At the optB88-vdW level, FeNiPdV (P2/m) (remark: another spin order may be lower) shows a total magnetic moment of 2.39 μB/formula unit.
According to DFT-r2SCAN, FeCo6Si3 (P21/m) has a magnetic moment of 10.05 μB per formula unit.